DFT results

At the r2SCAN+rVV10 shifted to the HSE06 gap level, Cs4SnSiSe6 (Cm) shows a n∞ of 2.06, an optical permittivity ε_opt of 4.23, an index of refraction n for 589 nm light of 2.16, a long-wavelength birefringence of 0.138, a 589 nm birefringence of 0.173 and a V-number of 12.

At the r2SCAN+U shifted to the HSE06 gap level, Mn3TeO8 (P1) shows a n∞ of 2.38, an optical permittivity ε_opt of 5.68, an index of refraction n for 589 nm light of 2.60, a long-wavelength birefringence of 0.233, a 589 nm birefringence of 0.300 and a direct absorption edge (α = 1 μm⁻¹) of 2.38 eV.

According to r2SCAN shifted to the HSE06 gap, monoclinic B4 Cu1 Ho2 O10 (P2_1/c) has a n∞ of 1.80, an optical permittivity ε_opt of 3.23, an index of refraction n for 589 nm light of 1.82, a long-wavelength birefringence of 0.053, a 589 nm birefringence of 0.059 and a V-number of 61.

According to r2SCAN+rVV10 shifted to the HSE06 gap, monoclinic C5H4ClNO2 (P2_1/c) has a n∞ of 1.85, an optical permittivity ε_opt of 3.42, an index of refraction n for 589 nm light of 1.93, a long-wavelength birefringence of 0.608, a 589 nm birefringence of 0.766 and a direct absorption edge (α = 1 μm⁻¹) of 3.78 eV.